Calculated properties

r²SCAN+rVV10 predicts that rhombohedral Ga2 La2 Se1 (R-3m, no. 166) has an E above hull of 0.0 meV/atom, a cohesive energy Ec of 4.89 eV per atom, an electronic DOS g(EF) of 0.35 per eV per atom, a Sommerfeld constant without mass enhancement of 4.15 mJ/(mol K²) and a density of 6.44 g cm⁻³.